Q: What does r2SCAN meta-GGA give for the Mössbauer signal from 99Ru nuclei in Ru3Ge7 (No. 229)?
A: The Ru isomer shift δ (vs. Ru metal) is -0.38 mm/s, the e²qQ for Ru is -0.68 mm/s, the electric field gradient (EFG) Vzz at ruthenium nuclei is -8.77 ×10²¹ V/m² and the quadrupole asymmetry parameter for ruthenium is 0.00.

Task: estimate the r2SCAN meta-GGA result for the Mössbauer signal from 99Ru nuclei in Cu2RuSc4 (No. 166).
Answer: Ru isomer shift δ (vs. Ru metal) 0.08 mm/s, e²qQ for Ru 0.13 mm/s, electric field gradient (EFG) Vzz at ruthenium nuclei 1.69 ×10²¹ V/m² and quadrupole asymmetry parameter for ruthenium 0.00

Task: estimate the r2SCAN meta-GGA result for the 99Ru Mössbauer spectrum of Ca2LaRuO6 (Pc).
Answer: Ru isomer shift δ (vs. Ru metal) 0.07 mm/s, e²qQ for Ru -0.13 mm/s, electric field gradient (EFG) Vzz at ruthenium nuclei -1.71 ×10²¹ V/m² and quadrupole asymmetry parameter for ruthenium 0.56

Task: estimate the r2SCAN meta-GGA result for the 99Ru Mössbauer spectrum of MgNiRuP2 (I-4m2).
Answer: Ru isomer shift δ (vs. Ru metal) -0.39 mm/s, e²qQ for Ru -0.18 mm/s, electric field gradient (EFG) Vzz at ruthenium nuclei -2.27 ×10²¹ V/m² and quadrupole asymmetry parameter for ruthenium 0.00

Q: What does r2SCAN meta-GGA give for the Mössbauer signal from 99Ru nuclei in Ru2MnMg (No. 123)?
A: The Ru isomer shift δ (vs. Ru metal) is -0.18 mm/s and the e²qQ for Ru is 0.02 mm/s.

Task: estimate the r2SCAN+rVV10 result for the 99Ru Mössbauer spectrum of C26H28Cl2N4O2RuS2 (C2).
Answer: Ru isomer shift δ (vs. Ru metal) -0.37 mm/s, e²qQ for Ru -0.47 mm/s, electric field gradient (EFG) Vzz at ruthenium nuclei -6.12 ×10²¹ V/m² and quadrupole asymmetry parameter for ruthenium 0.19

Q: What does r2SCAN meta-GGA give for the Mössbauer signal from 99Ru nuclei in In5Ru2Hf4 (No. 10)?
A: The Ru isomer shift δ (vs. Ru metal) is -0.02 mm/s, the e²qQ for Ru is 0.62 mm/s, the electric field gradient (EFG) Vzz at ruthenium nuclei is 7.99 ×10²¹ V/m² and the quadrupole asymmetry parameter for ruthenium is 0.47.

Task: estimate the r2SCAN meta-GGA result for the Mössbauer signal from 99Ru nuclei in RuMnPuSi2 (No. 119).
Answer: Ru isomer shift δ (vs. Ru metal) -0.25 mm/s, e²qQ for Ru 0.17 mm/s, electric field gradient (EFG) Vzz at ruthenium nuclei 2.21 ×10²¹ V/m² and quadrupole asymmetry parameter for ruthenium 0.14

Task: estimate the r2SCAN meta-GGA result for the 99Ru Mössbauer spectrum of LiRuGa2 (Fm-3m).
Answer: Ru isomer shift δ (vs. Ru metal) -0.30 mm/s and e²qQ for Ru 0.00 mm/s

Q: What does r2SCAN meta-GGA give for the Mössbauer signal from 99Ru nuclei in GaRu2CoSc4 (No. 166)?
A: The Ru isomer shift δ (vs. Ru metal) is 0.05 mm/s, the e²qQ for Ru is -0.08 mm/s, the electric field gradient (EFG) Vzz at ruthenium nuclei is -0.99 ×10²¹ V/m² and the quadrupole asymmetry parameter for ruthenium is 0.36.

Task: estimate the r2SCAN meta-GGA result for the Mössbauer signal from 99Ru nuclei in Al2RuNi (No. 225).
Answer: Ru isomer shift δ (vs. Ru metal) -0.34 mm/s and e²qQ for Ru 0.00 mm/s

Q: What does r2SCAN meta-GGA give for the Mössbauer signal from 99Ru nuclei in Ru2WTa3 (No. 123)?
A: The Ru isomer shift δ (vs. Ru metal) is -0.05 mm/s, the e²qQ for Ru is -0.39 mm/s, the electric field gradient (EFG) Vzz at ruthenium nuclei is -5.07 ×10²¹ V/m² and the quadrupole asymmetry parameter for ruthenium is 0.00.

Task: estimate the r2SCAN meta-GGA result for the Mössbauer signal from 99Ru nuclei in RuMnSc (No. 74).
Answer: Ru isomer shift δ (vs. Ru metal) 0.14 mm/s, e²qQ for Ru -0.31 mm/s, electric field gradient (EFG) Vzz at ruthenium nuclei -4.05 ×10²¹ V/m² and quadrupole asymmetry parameter for ruthenium 0.43

Q: What does r2SCAN meta-GGA give for the Mössbauer signal from 99Ru nuclei in RuFeO4 (No. 14)?
A: The Ru isomer shift δ (vs. Ru metal) is 0.03 mm/s, the e²qQ for Ru is -0.43 mm/s, the electric field gradient (EFG) Vzz at ruthenium nuclei is -5.59 ×10²¹ V/m² and the quadrupole asymmetry parameter for ruthenium is 0.31.

Q: What does r2SCAN meta-GGA give for the 99Ru Mössbauer spectrum of ScRuCu2 (P4/mmm)?
A: The Ru isomer shift δ (vs. Ru metal) is -0.27 mm/s, the e²qQ for Ru is -0.34 mm/s, the electric field gradient (EFG) Vzz at ruthenium nuclei is -4.42 ×10²¹ V/m² and the quadrupole asymmetry parameter for ruthenium is 0.00.

Q: What does r2SCAN meta-GGA give for the Mössbauer signal from 99Ru nuclei in Zn3RuSc10 (No. 194)?
A: The Ru isomer shift δ (vs. Ru metal) is 0.51 mm/s, the e²qQ for Ru is 1.08 mm/s, the electric field gradient (EFG) Vzz at ruthenium nuclei is 13.9 ×10²¹ V/m² and the quadrupole asymmetry parameter for ruthenium is 0.00.